DFT results

Q: What does r2SCAN with HSE06 band edges give for As on S's site in Ag4P2S7 (C2/c) (site 4e at 0 -0.0 0.25)?
A: The zero-phonon line energy E_ZPL for capture of an electron by the defect with charge 0 is 1.75 eV, the E_rel (e⁻ capture at q = 0) is 0.24 eV, the mean phonon energy ħω for electron capture at q = 0 is 40 meV, the lower limit of the Huang-Rhys parameter for electron capture at q = 0 is 6.1, the classical activation energy for non-radiative electron capture by a centre of charge 0 is 2.33 eV and the PL band maximum ħω_max for radiative capture of a CBM electron in charge state 0 is 1.51 eV.

Q: What does r2SCAN with HSE06 band edges give for an O self-interstitial (Oᵢ) in tetragonal Sr₂RhTaO₆ (I4/m, no. 87) (remark: further charges may be stable)?
A: The zero-phonon line energy E_ZPL for capture of a hole by the defect with charge -1 is 1.61 eV, the Franck–Condon shift for hole capture at charge -1 is 1.00 eV, the peak emission energy Eem for hole capture at charge -1 (if radiative) is 0.60 eV and the 300 K emission peak width (FWHM) for capture of a VBM hole by the -1 charge state is 0.55 eV.

Task: estimate the r2SCAN with HSE06 band edges result for a vacant O site (Va_O) in rhombohedral Y₃InO₆ (R-3, no. 148) (crystallographic site 18f, atomic coordinates (0.03, 0.21, 0.4)) (remark: further charges may be stable).
Answer: zero-phonon line energy E_ZPL for capture of a hole by the defect with charge +1 2.78 eV, Franck–Condon shift for hole capture at charge +1 1.16 eV, mean phonon energy ħω for hole capture at q = +1 44 meV, lower limit on the Huang–Rhys factor for hole capture by a center of charge +1 26.6, classical activation energy for non-radiative capture of a hole by the defect with charge +1 0.57 eV and peak emission energy Eem for hole capture at charge +1 (if radiative) 1.62 eV

Task: estimate the r2SCAN with HSE06 band edges result for a vacant I site (Va_I) in orthorhombic Pb(OH)I (Pnma, no. 62).
Answer: zero-phonon line energy E_ZPL for capture of a hole by the defect with charge 0 2.87 eV, Franck–Condon shift for hole capture at charge 0 1.01 eV, mean phonon energy ħω for hole capture at q = 0 32 meV, classical activation energy for non-radiative capture of a hole by the defect with charge 0 0.86 eV, peak emission energy Eem for hole capture at charge 0 (if radiative) 1.86 eV and 300 K emission peak width (FWHM) for capture of a VBM hole by the 0 charge state 0.57 eV

Q: What does r2SCAN+rVV10 with HSE06 band edges give for N incorporated on the O sublattice (N_O) in paralaurionite (Pb(OH)Cl)?
A: The zero-phonon line energy E_ZPL for capture of an electron by the defect with charge 0 is 2.65 eV, the E_rel (e⁻ capture at q = 0) is 0.74 eV, the mean phonon energy ħω for electron capture at q = 0 is 34 meV, the lower limit of the Huang-Rhys parameter for electron capture at q = 0 is 21.9, the classical activation energy for non-radiative electron capture by a centre of charge 0 is 1.23 eV and the PL band maximum ħω_max for radiative capture of a CBM electron in charge state 0 is 1.91 eV.

Task: estimate the r2SCAN with HSE06 band edges result for a Sr self-interstitial (Srᵢ) in tetragonal Sr₃GeO₅ (P4/ncc, no. 130) (remark: further charges may be stable).
Answer: zero-phonon line energy E_ZPL for capture of a hole by the defect with charge 0 2.99 eV, Franck–Condon shift for hole capture at charge 0 1.33 eV, peak emission energy Eem for hole capture at charge 0 (if radiative) 1.65 eV and 300 K emission peak width (FWHM) for capture of a VBM hole by the 0 charge state 0.71 eV

Task: estimate the r2SCAN with HSE06 band edges result for N on O's site in Sc2(SeO3)3 (P63/m) (site 6h at 0.13 0.51 0.25).
Answer: zero-phonon line energy E_ZPL for capture of an electron by the defect with charge 0 3.25 eV, E_rel (e⁻ capture at q = 0) 0.98 eV, mean phonon energy ħω for electron capture at q = 0 64 meV, lower limit of the Huang-Rhys parameter for electron capture at q = 0 15.2, classical activation energy for non-radiative electron capture by a centre of charge 0 1.33 eV and PL band maximum ħω_max for radiative capture of a CBM electron in charge state 0 2.28 eV

Task: estimate the DD-RSH-CAM result for Sr incorporated on the In sublattice (Sr_In) in bixbyite In₂O₃ (Ia-3, no. 206) (8a position with (x, y, z) = (0, 0, 0)) (remark: further charges may be stable).
Answer: zero-phonon line energy E_ZPL for capture of an electron by the defect with charge 0 1.99 eV, E_rel (e⁻ capture at q = 0) 1.40 eV, mean phonon energy ħω for electron capture at q = 0 44 meV, lower limit of the Huang-Rhys parameter for electron capture at q = 0 31.9 and classical activation energy for non-radiative electron capture by a centre of charge 0 0.06 eV

Q: What does r2SCAN with HSE06 band edges give for a Na antisite on the Pr site (Na_Pr) in tetragonal NaPrO₂ (I4₁/amd, no. 141) (remark: further charges may be stable)?
A: The zero-phonon line energy E_ZPL for capture of an electron by the defect with charge -1 is 3.27 eV, the E_rel (e⁻ capture at q = -1) is 0.94 eV, the mean phonon energy ħω for electron capture at q = -1 is 44 meV, the lower limit of the Huang-Rhys parameter for electron capture at q = -1 is 21.5, the classical activation energy for non-radiative electron capture by a centre of charge -1 is 1.45 eV and the PL band maximum ħω_max for radiative capture of a CBM electron in charge state -1 is 2.33 eV.

Q: What does r2SCAN with HSE06 band edges give for O vacancy in Cu2WO4 (P-1) (site 2i at 0.49 0.45 0.66) (remark: further charges may be stable)?
A: The zero-phonon line energy E_ZPL for capture of an electron by the defect with charge +1 is 1.19 eV, the E_rel (e⁻ capture at q = +1) is 0.45 eV, the mean phonon energy ħω for electron capture at q = +1 is 43 meV, the lower limit of the Huang-Rhys parameter for electron capture at q = +1 is 10.4, the classical activation energy for non-radiative electron capture by a centre of charge +1 is 0.31 eV and the PL band maximum ħω_max for radiative capture of a CBM electron in charge state +1 is 0.75 eV.

Q: What does r2SCAN with HSE06 band edges give for a N antisite on the Al site (N_Al) in monoclinic ordered Sc₀.₁₂₅Al₀.₈₇₅N (Cm, no. 8) (2a position with (x, y, z) = (0.51, 0, 0.01))?
A: The zero-phonon line energy E_ZPL for capture of a hole by the defect with charge -1 is 2.75 eV, the Franck–Condon shift for hole capture at charge -1 is 0.80 eV, the mean phonon energy ħω for hole capture at q = -1 is 90 meV, the lower limit on the Huang–Rhys factor for hole capture by a center of charge -1 is 8.9, the classical activation energy for non-radiative capture of a hole by the defect with charge -1 is 1.19 eV and the peak emission energy Eem for hole capture at charge -1 (if radiative) is 1.95 eV.

Q: What does HSE06 give for Mo on Al's site in wurtzite AlN (P63mc)?
A: The zero-phonon line energy E_ZPL for capture of a hole by the defect with charge 0 is 3.75 eV, the Franck–Condon shift for hole capture at charge 0 is 0.73 eV, the mean phonon energy ħω for hole capture at q = 0 is 79 meV, the lower limit on the Huang–Rhys factor for hole capture by a center of charge 0 is 9.2, the classical activation energy for non-radiative capture of a hole by the defect with charge 0 is 3.15 eV and the peak emission energy Eem for hole capture at charge 0 (if radiative) is 3.02 eV.

Q: What does r2SCAN with HSE06 band edges give for Cl on O's site in La6WO12 (R-3) (site 18f at 0.04 0.86 0.89)?
A: The zero-phonon line energy E_ZPL for capture of a hole by the defect with charge 0 is 3.67 eV, the Franck–Condon shift for hole capture at charge 0 is 0.97 eV, the mean phonon energy ħω for hole capture at q = 0 is 71 meV, the lower limit on the Huang–Rhys factor for hole capture by a center of charge 0 is 13.6, the classical activation energy for non-radiative capture of a hole by the defect with charge 0 is 1.87 eV and the peak emission energy Eem for hole capture at charge 0 (if radiative) is 2.70 eV.

Task: estimate the r2SCAN with HSE06 band edges result for a vacant As site (Va_As) in rhombohedral CdGa₄As₄Se (R3m, no. 160) (3a position with (x, y, z) = (0, 0, 0.05)) (remark: further charges may be stable).
Answer: zero-phonon line energy E_ZPL for capture of a hole by the defect with charge 0 0.59 eV, Franck–Condon shift for hole capture at charge 0 0.48 eV, mean phonon energy ħω for hole capture at q = 0 14 meV and classical activation energy for non-radiative capture of a hole by the defect with charge 0 0.01 eV

Task: estimate the r2SCAN with HSE06 band edges result for a vacant Se site (Va_Se) in tetragonal ordered BeSe₀.₅S₀.₅ (I-42d, no. 122) (remark: further charges may be stable).
Answer: zero-phonon line energy E_ZPL for capture of a hole by the defect with charge +1 1.96 eV, Franck–Condon shift for hole capture at charge +1 0.87 eV, mean phonon energy ħω for hole capture at q = +1 48 meV, lower limit on the Huang–Rhys factor for hole capture by a center of charge +1 18.0 and classical activation energy for non-radiative capture of a hole by the defect with charge +1 0.35 eV

Task: estimate the r2SCAN with HSE06 band edges result for Pm on Cu's site in Cu2SiSeS2 (Imm2) (remark: further charges may be stable).
Answer: zero-phonon line energy E_ZPL for capture of a hole by the defect with charge 0 1.05 eV, Franck–Condon shift for hole capture at charge 0 0.50 eV, peak emission energy Eem for hole capture at charge 0 (if radiative) 0.55 eV and 300 K emission peak width (FWHM) for capture of a VBM hole by the 0 charge state 0.40 eV